## Mg$_3$ZnO$_4$ (space group #221), -4.5% [111] uniaxial strain
rigid-ion Morse (force field) results
strain energy: 15.89 meV atom⁻¹
uniaxial tensile stress (negative in compression): -11.62 GPa

## SiP (space group #164), under biaxial strain of +2% in the (0001) plane, other dimensions fixed
optB88-vdW results
strain energy: 10.01 meV atom⁻¹
mean in-plane stress σ$_∥$ (positive = tensile): 3.634 GPa

## Hf$_2$S (space group #194), biaxially strained by +2.4% in the (10-10) plane
DFT (r2SCAN) results
strain energy: 17.91 meV atom⁻¹
mean in-plane stress σ$_∥$ (positive = tensile): 5.861 GPa

## L12 Pd3Sn (space group Pm-3m), +1% biaxial strain in the (110) plane
rSCAN results
strain energy: 2.563 meV atom⁻¹
mean in-plane stress σ$_∥$ (positive = tensile): 2.515 GPa